- SrBeUN3 in P21/m, no. 11: r2SCAN electron DOS effective mass 4.4 m_e, effective DOS N_c (T = 300 K) 2.4e+20 cm^-3, spacing of the two lowest conduction bands in the spin channel of the CBM 0.01 eV, hole mass 47 m_e, m*_DOS,h 19 m_e, 300 K effective density of valence-band states N_V 2.1e+21 cm^-3
- ScZr2Ga2 in P4/mbm: r2SCAN net magnetization 0.21 μ_B/atom
- GdIn31O48 in R-3, no. 148: r2SCAN compression modulus 168 GPa
- Rb3Li3As2 in R-3m, no. 166: r2SCAN+rVV10 formation energy per atom -0.61 eV atom⁻¹
- BN, Co migration by the interstitial mechanism, zinc-blende, charge 0, unpaired electrons: 1: RPA+ on HSE06's orbitals (remark: this method missed its lab check) migration energy for three-dimensional diffusion 0.81 eV
- RbAg2BrCl2 in P21/m, no. 11: r2SCAN+rVV10 Rb 4p orbital occupancy per atom 6.0, mean energy of the filled rubidium 4p states measured from the valence band edge -9.32 eV, Ag 4d orbital occupancy per atom 9.9, mean energy of the filled silver 4d states measured from the valence band edge -2.28 eV, Br 4p orbital occupancy per atom 5.5, mean energy of the filled bromine 4p states measured from the valence band edge -2.19 eV
- GaNbO4 in Pnc2, no. 30: r2SCAN shifted to the HSE06 gap long-wavelength refractive index 2.19, high-frequency dielectric constant 4.78, n(589 nm) 2.24, static electronic birefringence 0.156, Δn(589 nm) 0.175, Abbe value 28
- PbGa2UBr8 in P2/m, no. 10: r2SCAN+U lead electric field gradient (V_zz) -10.4 ×10²¹ V/m², Pb quadrupolar asymmetry parameter η_Q 0.97, gallium electric field gradient (V_zz) 3.87 ×10²¹ V/m², Ga quadrupolar asymmetry parameter η_Q 0.39, size of the Ga NMR quadrupolar coupling C_Q 16.0 MHz, maximum gallium nuclear quadrupole resonance (NQR) frequency 8.20 MHz
- C16H15N3 in P-1, no. 2: r2SCAN+rVV10 mean C Bader volume 9.8 Å3, mean H Bader volume 6.7 Å3, mean N Bader volume 13.2 Å3
- α-Al2O3, magnesium substituting for aluminum paired with magnesium substituting for aluminum: PBE0 (remark: the host may rearrange around Mg_Al–Mg_Al(+2)) E(2+/+) - E_VBM 0.40 eV
- ZrSiTe4 in Cmc21, no. 36: HSE06 computed bandgap energy 0.72 eV
- BiGeTe3 in P-31m, no. 162: r2SCAN+rVV10 mean force-constant self-term for Bi 73 N/m, mean force-constant self-term for Ge 175 N/m, mean force-constant self-term for Te 82 N/m
- FeTi2O5 in Cmcm, no. 63, temperature: 600 K: r2SCAN+U median heat-carrier MFP 17 nm, median group speed of heat-conducting phonon modes 3.7 km/s, median lifetime of the phonons responsible for heat conduction 4.2 ps
- FePt2Sn4 in R-3m: r2SCAN mean Fe Bader volume 13.8 Å3, mean Pt Bader volume 24.0 Å3, mean Sn Bader volume 21.2 Å3
- Cr8Al3B in P422, no. 89, lattice fixed to that of W8Al3B: HSE06 frequency of the lowest Γ-point optical mode (negative values denote imaginary frequencies) -58.37 cm^-1
- K3Sc3CrTe8 in R-3m: r2SCAN+rVV10 computed E_g^SOC 0.00 eV
- Rb2TeF8 in Imm2: r2SCAN mean Rb Bader volume 26.4 Å3, mean Te Bader volume 7.5 Å3, mean F Bader volume 14.9 Å3
- SrMg4Ir2 in P42/mnm, no. 136: r2SCAN Drude plasma frequency 3.98 eV, RMS Fermi velocity 5.89 ×10⁵ m/s, ρλ 19.6 ×10⁻¹⁶ Ω m², minimum plasma energy ħω_p 3.66 eV, highest plasma frequency ω_p in any direction 4.13 eV, ρ_0λ along the best axis 19.0 ×10⁻¹⁶ Ω m²
- Rh6In3Sn2B2 in P-62m, no. 189: r2SCAN density of states at the Fermi energy including spin-orbit interaction 0.28 per eV per atom
- Ra3Cu2H8 in R-3m: r2SCAN mean atomic volume 15.8 Å³ per atom
- natrochalcite-type NaNi2Mo2O10H3: r2SCAN+U convex hull distance ΔE_hull 0.0 meV per atom, mass density 4.16 g/cm^3
- Mo3FeB3 in Cmcm, no. 63: r2SCAN logarithmic volume derivative of the magnetic moment 2.89, bulk modulus 299 GPa
- ScSi on CdTe(110): r2SCAN interfacial energy -0.03 J/m2
- Y2PtIn8 in P4/mmm, no. 123: r2SCAN real part ε_1 of the complex permittivity for 633 nm light -7.8, imaginary part of the dielectric function at 633 nm 28
- K5Tl3O in Cmcm: r2SCAN convex hull distance ΔE_hull 0.0 meV per atom, atomisation energy per atom 2.00 eV atom⁻¹, mass density 4.52 g/cm^3, formation energy with SOC -0.545 eV atom⁻¹
- SrLaMnRuO6 in Pc, no. 7: r2SCAN+U strontium electric field gradient (V_zz) -4.50 ×10²¹ V/m², Sr quadrupolar asymmetry parameter η_Q 0.65, size of the Sr NMR quadrupolar coupling C_Q 33.2 MHz, maximum strontium nuclear quadrupole resonance (NQR) frequency 5.34 MHz, lanthanum electric field gradient (V_zz) -10.0 ×10²¹ V/m², La quadrupolar asymmetry parameter η_Q 0.47
- SrCa3Mn2O8 in P4mm: r2SCAN+U and HSE06 high-frequency dielectric constant 4.95, ε_ionic 18.4, refractive index (RI) 2.22, Δn 0.046, electronic zero-frequency reflectivity R(0) 0.144, electronic polarizability 22.5 Å³ per formula unit
- VS2 in Pa-3, no. 205: TM highest spin moment of any atom 2.437 μ_B
- In4Te2S in Pnnm, temperature: 300, bands: hse06, carriers: electrons, doping: 19: AMSET without the carriers' screening of phonons (r2SCAN's bands fitted to HSE06's, with spin-orbit coupling) μ_e (AMSET, 300 K) 123 cm²/(V s), electron drift mobility along the second-best axis at T = 300 K from AMSET 93 cm²/(V s), POP share of the total electron scattering rate at 300 K (pure crystal) 98 %, inverse electron lifetime due to polar phonons in the impurity-free crystal at 300 K 58.7 per ps, electron mobility at n = 10¹⁹ cm⁻³ and 300 K (AMSET) 102 cm²/(V s), n-type electrical conductivity from AMSET at a carrier density of 10¹⁹ cm⁻³ and T = 300 K 164 S/cm
- RbEuPSe4 in P21/m, no. 11: r2SCAN+rVV10 maximum sphere-projected spin moment 6.84 μ_B
- Y6CrSi2S14 in P1, no. 1: r2SCAN compression modulus 72 GPa
- Ta4IrCo in P4/mcc, neutral Co vacancy, 24-atom cell, from the pure elements: PET-OMat-S (machine-learned potential) formation energy 2.49 eV